{"formula": "m-HfO2", "case": "Ca–La complex (Ca_Hf–La_Hf)", "xc": "hybrid DFT (HSE06)", "net spin moment (charge -3) [μB]": 0}
{"formula": "monoclinic ZrO2", "sg": "P21/c, #14", "case": "Ta–vacancy complex (Ta_Zr–V_Zr)", "xc": "hybrid DFT (HSE06)", "remark": "the host may rearrange around Ta_Zr–v_Zr(+1)", "net spin moment (charge +1) [μB]": 0}
{"formula": "magnesium oxide MgO", "case": "vacancy–vacancy complex (V_O–V_O)", "xc": "hybrid DFT (HSE06)", "net spin moment (charge +4) [μB]": 0, "net spin moment (charge +3) [μB]": 1, "net spin moment (charge +2) [μB]": 0, "net spin moment (charge +1) [μB]": 1, "net spin moment (charge 0) [μB]": 0}